Calculated properties

perturbation theory (r²SCAN) gives PbGe2Te3 [P3m1] (temperature: 900, bands: hse06, carriers: electrons, doping: 19) an electronic permittivity, as AMSET was given it of 32.6.